formula, symmetry, theory, unit-cell volume (hexagonal axes) [Å³], number of formula units Z
CaIn2As2, "R-3m, no. 166", r²SCAN, 404.3, 3